| formula | symmetry | method | result |
|---|---|---|---|
| InAl3P4 | #6 | PET-OMAD-S (machine-learned potential) | unit cell volume 172.8 Å³; number of formula units Z 1 |
| romarchite (SnO) | - | AM05 | unit cell volume (4 atoms) 70.48 Å³ |